Calculated properties

When Ca3BeTiN4 (Pnna) (gap: HSE06, wavelength: 589, thickness: 500) is calculated with PBEsol with independent particles and HSE06's gap, at 589 nm, the refractive index at 589 nm (for photon energies below the direct gap) is 2.49 and the double refraction at 589 nm (if that is longer than the direct-gap wavelength) is 0.124.